Compound, Symmetry, Theory, Result
AlPS4 (aluminum thiophosphate), "I222, orthorhombic", r2SCAN+rVV10, theoretical density 2.12 g/cm³; decomposition energy (negative if stable) 10 meV/atom
Li2WO4 (lithium tungsten oxide), "Fd-3m, cubic", r²SCAN, theoretical density 5.78 g/cm³; cohesive energy 5.62 eV/atom
Mn(ClO4)2, R-3, r2SCAN+U, theoretical density 2.71 g/cm³
Ba3Lu2O6, "I4/mmm, tetragonal", r²SCAN, theoretical density 7.20 g/cm³; cohesive energy 6.16 eV/atom
Zr6Co16Si7, Fm-3m, r²SCAN, theoretical density 7.61 g/cm³; decomposition energy (negative if stable) -50 meV/atom; cohesive energy 5.51 eV/atom; total DOS at the Fermi energy 0.43 per eV per atom
HfZrSiO6, "C2/c, monoclinic", PBE, theoretical density 6.00 g/cm³; decomposition energy (negative if stable) 42 meV/atom; cohesive energy 7.18 eV/atom
AcAlSiH, "P3m1, trigonal", r²SCAN, theoretical density 6.10 g/cm³; cohesive energy 4.08 eV/atom; total DOS at the Fermi energy 0.391 per eV per atom
Rb(AsF3)(BF4), P-1, r²SCAN, theoretical density 3.25 g/cm³; decomposition energy (negative if stable) 13 meV/atom; cohesive energy 4.44 eV/atom